r2SCAN+rVV10 run on tetragonal Li₂SnSiS₄(101) slab (I4̄2m) (remark: perhaps lowered by a distortion) finished: surface energy = 0.7 J/m²